Computed values

According to rev-vdW-DF2, triclinic Mo₂O₂ICl₇ in P1 has a cell volume of 288.6 Å³ and a number of formula units Z of 1.
At the r2SCAN+rVV10 level, monoclinic RbLuAs₂S₇ in C2 shows a unit cell volume (22 atoms) of 595.5 Å³.
According to GGA-PBEsol, tetragonal GdLaSi₄ in I4̄m2 has a unit cell volume (12 atoms) of 239.8 Å³ and a volume per atom of 19.98 Å³.
At the GGA-PBE level, hexagonal SrAgAs in P6₃/mmc shows a cell volume of 152.9 Å³ and a number of formula units Z of 2.
At the r2SCAN+rVV10 level, cubic MgZrMn₄ in F4̄3m shows a conventional cell volume (24 atoms) of 319.2 Å³.
According to GGA-PBEsol, rhombohedral ZnZrO₃ in R3c has a cell volume (hexagonal axes, 30 atoms) of 348.4 Å³ and a volume per atom of 11.61 Å³.
At the r²SCAN level, HfNiSi in Pnma shows a unit cell volume of 173.0 Å³, a number of formula units Z of 4 and a volume per atom of 14.42 Å³.
According to MACE-MPA-0 (machine-learned potential), tetragonal Ta₅Au₃ in P4/mmm has a volume of the conventional unit cell (8 atoms) of 142.9 Å³.
At the GGA-PBEsol level, tetragonal Zr₂Ir₂Zn in P4/mbm shows a conventional cell volume of 178.2 Å³, a number of formula units Z of 2 and a volume per atom of 17.82 Å³.
At the r²SCAN level, rhombohedral Be₁₁CP₆ in R3 shows a cell volume V (hexagonal axes) of 644.2 Å³, a number of atoms in the cell of 54 and a volume per atom of 11.93 Å³.
At the r²SCAN level, tetragonal CuInCl₄ in I4̄ shows a unit-cell volume (Z = 2) of 323.7 Å³.
According to r²SCAN, monoclinic Ba₂CrS₄ in P2₁/m has a cell volume V of 384.9 Å³ and a number of formula units Z of 2.
At the r²SCAN level, trigonal ScLiS₂ in P3m1 shows a cell volume (Z = 1) of 78.17 Å³.
At the rev-vdW-DF2 level, Al4Se3S in P3m1 shows a volume of the conventional unit cell (16 atoms) of 388.0 Å³.
At the GGA-PBEsol level, monoclinic Pb₂SiS₄ in P2₁/m shows a unit cell volume (14 atoms) of 330.3 Å³.
According to r2SCAN+rVV10, monoclinic PmScSiO₅ in C2/c has a volume of the conventional unit cell of 817.3 Å³ and a number of formula units Z of 8.
According to GGA-PBE, hexagonal Mg₂Bi in P6/mmm has a cell volume V (Z = 1) of 78.91 Å³.
According to GGA-PBE, K2SeBr6 in Fm-3m has a volume of the conventional unit cell of 1221 Å³ and a number of formula units Z of 4.
At the GFN1-xTB (tight binding) level, SiGe in Pmma shows a unit-cell volume of 184.3 Å³ and a number of formula units Z of 4.
According to optB86b-vdW, monoclinic AuS in C2/m has a unit-cell volume (Z = 8) of 340.3 Å³.
According to GGA-PBEsol, cubic HgSn₂ in Fm3̄m has a cell volume (Z = 4) of 336.9 Å³ and a volume per atom of 28.07 Å³.
According to r²SCAN, ZrCu2Ga in P4/mmm has a unit cell volume (4 atoms) of 61.71 Å³ and a volume per atom of 15.43 Å³.
At the r²SCAN level, orthorhombic Pt₂IrGe in Fmmm shows a volume of the conventional unit cell (32 atoms) of 477.6 Å³ and a volume per atom of 14.93 Å³.
According to r²SCAN, monoclinic RbVO₂(SO₄)·3H₂O in P2₁ has a unit-cell volume (Z = 2) of 391.0 Å³.
According to r2SCAN+U, Na2FeGeCl6 in P1 has a conventional cell volume of 237.0 Å³ and a number of formula units Z of 1.
At the r2SCAN+D3(BJ) level, trigonal ZrPt₄S₄Se₆ in P3m1 shows a cell volume V of 313.0 Å³ and a number of formula units Z of 1.
At the MACE-MPA-0 (machine-learned potential) level, orthorhombic LaY₅IrSe₂ in Amm2 shows a cell volume of 460.6 Å³ and a number of atoms in the cell of 18.
At the r²SCAN level, orthorhombic YF3 in Pnma shows a unit cell volume (Z = 4) of 191.4 Å³.
According to LDA, trigonal Ti₂VCu₃ in P3m1 has a unit cell volume (6 atoms) of 76.21 Å³.
According to r²SCAN, orthorhombic LiEuPSe₄ in Ama2 has a unit cell volume (Z = 4) of 726.3 Å³.
According to vdW-DF3-opt2, η-AuSn₄ in Ccce has a unit cell volume of 513.4 Å³ and a number of formula units Z of 4.
At the GGA-PBEsol level, In2Hf2O7 in C2/m shows a unit cell volume of 328.9 Å³, a number of formula units Z of 2 and a volume per atom of 14.95 Å³.